DFT results

| formula | space group | functional | result |
|---|---|---|---|
| KCdPO4 | P63 | DFT-r2SCAN | unit cell volume 225.8 Å³; number of atoms in the cell 14 |
| TaRuN2 | P321 | r2SCAN+SOC | unit cell volume (Z = 3) 132.6 Å³ |